Computed values

Calculations on amorphous SiCaOxNy (Si:Ca = 62:38, O:N = 91:9) with DFT (r2SCAN) (remark: a learned potential made the glass) yield a static dielectric constant of 8.328.
With DFT (r2SCAN), we obtain for YAg2CuF8 (space group P-1) a calculated whole band gap of the insulating spin of 1.86 eV.
Calculations on interstitial O in BaAl2(P2O7)2 (space group P-1) with r2SCAN with HSE06 band edges yield a transition level above valence band (-1/-2) of 3.83 eV and a transition level below conduction band (-1/-2) of 3.64 eV.
With DFT (r2SCAN), we obtain for BaPr2MnS5 (space group I4/mcm) (remark: 4f levels left out) an energy above hull of 0.0 meV/atom, a density of 4.82 g/cm³ and a net moment without 4f moments of 0.00 μB per formula unit.
Calculations on monoclinic Ca2FeTa2O8 (space group C2/c, #15) with r2SCAN+U yield a mean Bader charge (Ca) of 1.58 e, a mean Bader charge (Fe) of 1.52 e, a mean Bader charge (Ta) of 2.96 e and a mean Bader charge (O) of -1.32 e.
With r2SCAN+rVV10, we obtain for CsCeCoSe3 (space group Cmcm) a field gradient Vzz (Cs) of 4.72 ×10²¹ V/m², a field gradient's asymmetry (Cs) of 0.98, a quadrupole coupling size (Cs) of 0.391 MHz, a highest NQR line (Cs) of 0.075 MHz, a field gradient Vzz (Co) of 1.11 ×10²¹ V/m² and a field gradient's asymmetry (Co) of 0.95.
Calculations on rhombohedral BaNi2Zn (space group R-3m, #166) with DFT (r2SCAN) yield a unscreened plasma energy of free electrons of 4.63 eV, a least unscreened plasma energy over polarisations of 2.50 eV, a lowest plasmon of 8.85 eV, a plasmonic quality −ε1/ε2 at 633 nm of 0.07, a sunlight absorbed by an opaque piece of 44 % and a daylight through a 10 nm film of 32 %.
Calculations on monoclinic Ag2Ga2GeO6 (space group C2/m, #12) with hybrid DFT (HSE06) (remark: without LO-TO splitting) yield a top optical phonon of 678 cm⁻¹.